{"compound": "Dy2PbTe4", "space_group": "P2/m, monoclinic", "method": "HSE06, of the electrons alone, at long wavelengths", "double refraction": 0.112, "index of refraction (n)": 2.993}
{"compound": "BiAsO3", "space_group": "P21/c", "method": "r2SCAN, of the electrons alone, at long wavelengths", "double refraction": 0.105, "index of refraction (n)": 2.173}
{"compound": "O6SbScZn2", "space_group": "R3, rhombohedral", "method": "r2SCANh, of the electrons alone, at long wavelengths", "double refraction": 0.086, "index of refraction (n)": 2.003}
{"compound": "MnSe4SnTl2", "space_group": "I-42m, tetragonal", "method": "PBEsol+U, on the structure from r2SCAN+rVV10, of the electrons alone, at long wavelengths", "double refraction": 0.094, "index of refraction (n)": 3.156}
{"compound": "BaSb2F12", "space_group": "P-1", "method": "r2SCAN, of the electrons alone, at long wavelengths", "double refraction": 0.022, "index of refraction (n)": 1.489}
{"compound": "BaMgO2", "space_group": "P3_121, trigonal", "method": "r2SCAN0, of the electrons alone, at long wavelengths", "double refraction": 0.016, "index of refraction (n)": 1.768}
{"compound": "BLiO4Si", "space_group": "I-4, tetragonal", "method": "r2SCAN, of the electrons alone, at long wavelengths", "double refraction": 0.010, "index of refraction (n)": 1.618}
{"compound": "As2Ba5O2", "space_group": "P4/mmm, tetragonal", "method": "r2SCAN, of the electrons alone, at long wavelengths", "double refraction": 0.069, "index of refraction (n)": 2.664}
{"compound": "Ba9La2Ti12O36", "space_group": "Cm", "method": "r2SCAN, of the electrons alone, at long wavelengths", "double refraction": 0.088, "index of refraction (n)": 2.334}